DFT results

[PET-MAD-S 1.6 (machine-learned potential)] BiTi2Sb3 [Fmm2]: cell volume V (24 atoms) = 540.3 Å³
[DFT (r2SCAN)] Sr2Ni2Al [Immm]: cell volume V (10 atoms) = 233.9 Å³
[hybrid DFT (HSE06)] Au3AgO6 [P1]: cell volume V (10 atoms) = 131.8 Å³
[DFT (LDA)] Sb2Se2Te [R3m]: cell volume V (hexagonal axes, Z = 3) = 407.7 Å³
[DFT (LDA)] GeSc2SeTe3 [Imm2]: cell volume V = 359.6 Å³, number of atoms in the cell = 14
[hybrid DFT (HSE06)] Be3MgSeTe3 [Amm2]: cell volume V = 379.6 Å³, number of atoms in the cell = 16
[hybrid DFT (HSE06)] Cu2AgI4 [P-42m]: cell volume V (Z = 1) = 232.2 Å³
[DFT (r2SCAN)] WNiN2 [P63/mmc]: cell volume V = 76.24 Å³, number of atoms in the cell = 8
[DFT (r2SCAN)] Cu2HgSnS4 [I-42m]: cell volume V (16 atoms) = 341.2 Å³
[DFT (r2SCAN)] PbIn2Br2I2 [C2/m]: cell volume V = 547.6 Å³, number of formula units Z = 2, volume per atom = 39.11 Å³
[DFT (r2SCAN)] CdAgCuSiSe2Te2 [Aem2]: cell volume V (Z = 4) = 857.6 Å³
[SCAN] Sc2Cu2Sr3O5S2 [I4/mmm]: cell volume V (28 atoms) = 425.0 Å³